| Compound | Space group | Method | Remark | Result |
|---|---|---|---|---|
| Cu$_{2}$W | No. 139 | BEEF-vdW | - | unit cell volume (6 atoms) 81.44 Å³ |
| NiCa$_{2}$Si | No. 38 | r²SCAN | - | unit cell volume 187.8 Å³; number of atoms in the cell 8; volume per atom 23.48 Å³ |
| FeGe$_{2}$ | No. 12 | r²SCAN | doubtful | unit cell volume 174.5 Å³; number of formula units Z 4 |
| ZrGeO$_{4}$ | No. 65 | PET-OMAD-S (machine-learned potential) | - | unit cell volume 133.2 Å³; number of atoms in the cell 12 |
| Cu$_{5}$Ni$_{4}$La$_{2}$ | No. 69 | r²SCAN | - | unit cell volume 688.2 Å³; number of atoms in the cell 44; volume per atom 15.64 Å³ |
| Mg$_{3}$AsN | No. 74 | r²SCAN | - | unit cell volume (40 atoms) 592.8 Å³; volume per atom 14.82 Å³ |
| In2Ga2As2SbP | Pm | PBEsol | - | unit cell volume 208.3 Å³; number of formula units Z 1 |
| Am$_{2}$AsP | No. 123 | PBEsol | - | unit cell volume 93.82 Å³; number of formula units Z 1 |
| AlInSc$_{4}$N$_{6}$ | No. 38 | r²SCAN | - | unit cell volume 267.9 Å³; number of formula units Z 2; volume per atom 11.16 Å³ |
| ScBN$_{2}$ | No. 156 | AM05 | - | unit cell volume 39.96 Å³; number of atoms in the cell 4; volume per atom 9.990 Å³ |
| GaAu$_{3}$Ba | No. 107 | WC | - | unit cell volume 226.6 Å³; number of atoms in the cell 10 |
| ReV$_{2}$ | No. 164 | LDA | - | unit cell volume (3 atoms) 39.18 Å³ |